DFT results

Within r2SCAN meta-GGA, Ba3Si5 (Cmcm) is found to have an ε_2^inter(3 eV) of 10 and an ε_2^inter(5 eV) of 9.6.

Within r2SCAN meta-GGA, IrRuSi2 (Cm) is found to have an ε_2^inter(0.5 eV) of 12, an ε_2^inter(0.75 eV) of 11, an ε_2^inter(1 eV) of 12, an ε_2^inter(1.25 eV) of 13, an ε_2^inter(1.5 eV) of 17 and an ε_2^inter(2 eV) of 13.

Within r2SCAN meta-GGA, NiPt2Te4 (C2/m) is found to have an ε_2^inter(3 eV) of 11 and an ε_2^inter(5 eV) of 7.4.

Within r2SCAN meta-GGA, AuGa2Ni3 (P4/mmm) is found to have an ε_2^inter(0.5 eV) of 39, an ε_2^inter(0.75 eV) of 24, an ε_2^inter(1 eV) of 34, an ε_2^inter(1.25 eV) of 26, an ε_2^inter(1.5 eV) of 19 and an ε_2^inter(2 eV) of 12.